{"compound": "Li2NiSn", "space_group": "F-43m", "method": "r²SCAN+rVV10", "net moment [μB/formula unit]": 0.00}
{"compound": "Na2PtH5", "space_group": "P4/mmm", "method": "r2SCAN", "net moment [μB/formula unit]": 0.00}
{"compound": "Sr2FeZnO6", "space_group": "Fm-3m", "method": "TM", "magnetic moment per formula unit [μB]": 3.99}
{"compound": "V3CAs", "space_group": "Cmcm", "method": "PBEsol", "total spin moment [μB/formula unit]": 0.00}
{"compound": "TiAlO3", "space_group": "R3c", "method": "BLYP", "remark": "another spin order may be lower", "magnetic moment [μB/formula unit]": 1.00}
{"compound": "Ca2Fe2Mo3O9", "space_group": "Cm", "method": "r²SCAN+U", "total magnetic moment per formula unit [Bohr magnetons]": 0.00}
{"compound": "Ti2MnSe4S2", "space_group": "C2/m", "method": "r2SCAN", "remark": "another spin order may be lower", "total magnetic moment per formula unit [Bohr magnetons]": 3.04}
{"compound": "TiTaN", "space_group": "P4/nmm", "method": "r2SCAN", "net magnetic moment [μB/formula unit]": 0.00}
{"compound": "Ti5Ag3Ga2", "space_group": "P3m1", "method": "rev-vdW-DF2", "remark": "another spin order may be lower", "net magnetic moment [μB/formula unit]": 0.73}
{"compound": "SmPd2Sn", "space_group": "P63/mmc", "method": "PBE", "remark": "4f moments left out", "total magnetic moment [μB per formula unit]": 0.00}
{"compound": "Zn2SiSe4", "space_group": "I-42m", "method": "HSEsol", "magnetic moment [μB/formula unit]": 0.00}
{"compound": "Pb3NiRhO6", "space_group": "R-3c", "method": "r2SCAN", "remark": "another spin order may be lower", "magnetic moment [μB/formula unit]": 1.00}
{"compound": "BiFeO3", "space_group": "R-3c", "method": "HSE06", "remark": "other calculations of this phase find no net moment", "total spin moment [μB per formula unit]": 5.0}
{"compound": "CsB3H", "space_group": "I4/mmm", "method": "PBEsol", "magnetic moment per formula unit [μB]": 0.00}
{"compound": "ZrNCl", "space_group": "P4/nmm", "method": "r²SCAN+rVV10", "magnetic moment [μB/formula unit]": 0.00}
{"compound": "Ni4Pt5", "space_group": "C2/m", "method": "r²SCAN+rVV10", "total magnetic moment [μB per formula unit]": 5.56}